Simulation summary

Q: What does PBEsol give for Sc₇O₂N₅ (C2/m, monoclinic) (wavelength: 633, thickness: 10)?
A: The minimum plasma energy over polarizations is 4.54 eV, the intermediate-to-maximum principal plasma frequency ratio is 0.94, the optical transmission window width above the lowest-energy plasmon is 0.78 eV, the reflectance at 633 nm is 4 %, the −ε_1/ε_2 at 633 nm is 0.00 and the CIELAB L* is 33.

Q: What does r²SCAN give for Li₄Bi₃ (Pmmm, orthorhombic)?
A: The minimum plasma energy over polarizations is 1.78 eV, the intermediate-to-maximum principal plasma frequency ratio is 0.63, the fraction of incident solar radiation absorbed by a flat surface is 26 %, the −ε_1/ε_2 at 633 nm is 1.22 and the reflectance at 633 nm is 70 %.

Task: estimate the r²SCAN result for Ca3Hf2N4 (P-3m1).
Answer: minimum plasma energy over polarizations 1.22 eV, intermediate-to-maximum principal plasma frequency ratio 1, fraction of incident solar radiation absorbed by a flat surface 64 %, visible light transmittance of a film 10 nm thick 82 %, −ε_1/ε_2 at 633 nm 0.00 and reflectance at 633 nm 10 %

Task: estimate the r²SCAN result for Ca2YP2 (P-3m1).
Answer: minimum plasma energy over polarizations 0.73 eV, intermediate-to-maximum principal plasma frequency ratio 1, fraction of incident solar radiation absorbed by a flat surface 69 %, visible light transmittance of a film 200 nm thick 0.00 %, −ε_1/ε_2 at 555 nm 0.00 and reflectance at 555 nm 37 %

Task: estimate the r²SCAN result for Ti₄ON₃ (Pm3̄m, cubic).
Answer: minimum plasma energy over polarizations 7.65 eV, intermediate-to-maximum principal plasma frequency ratio 1, fraction of incident solar radiation absorbed by a flat surface 18 %, visible light transmittance of a film 200 nm thick 0.00 %, −ε_1/ε_2 at 555 nm 2.69 and reflectance at 555 nm 81 %

Task: estimate the r²SCAN result for CaHfZrN3 (P-3m1).
Answer: minimum plasma energy over polarizations 2.33 eV, intermediate-to-maximum principal plasma frequency ratio 1, fraction of incident solar radiation absorbed by a flat surface 52 %, visible light transmittance of a film 200 nm thick 10 %, −ε_1/ε_2 at 555 nm 0.00 and reflectance at 555 nm 12 %